r2SCAN+D4 predicts that LaAl (space group Cmcm) has a unit cell volume (Z = 8) of 420.6 Å³ and a volume per atom of 26.29 Å³.